First-principles data

1. AuPO4 (gold(III) phosphate) (No. 15): r2SCAN meta-GGA Fröhlich αe 2.59, average LO phonon energy 87 meV, high-frequency relative permittivity used in polaron modelling 3.87, total (electronic + ionic) dielectric constant used for polaron modeling 5.8